Simulation summary

crystal; space group; theory; remark; result
orthorhombic CrPt2Si3; Pmc2_1, orthorhombic; PBE; -; net moment per formula unit 0.00 μB
hexagonal BaAl2O4; P6_3, hexagonal; r2SCANh; -; magnetic moment 0.00 μB/formula unit
tetragonal Ag2GaBO4; I-4, tetragonal; r2SCANh; -; net magnetisation per formula unit 0.00 Bohr magnetons
orthorhombic MgCo2SnO6; Amm2, orthorhombic; PBE+U; -; net magnetisation per formula unit 0.00 Bohr magnetons
tetragonal MgFeGa; I4mm, tetragonal; LDA; not the ground state; net magnetic moment 0.52 μB per formula unit
trigonal CrMnP2; P-3m1, trigonal; LDA; another spin order may be lower; total spin moment 1.21 μB per formula unit
Co2NiGa; P4/mmm; r2SCAN; other calculations of this phase find no net moment; magnetic moment 3.26 μB per formula unit
monoclinic BiGeSbO5; Cc, monoclinic; r2SCAN+rVV10; -; total spin moment 0.00 μB/formula unit